{"compound": "ZnNiO2", "space_group": "R-3m", "method": "r2SCAN+U", "highest mode slope [cm-1/GPa]": 3.4, "highest mode Gruneisen parameter": 1.28, "least Gruneisen parameter of modes from 50 cm-1": 1.28, "bulk modulus [GPa]": 202}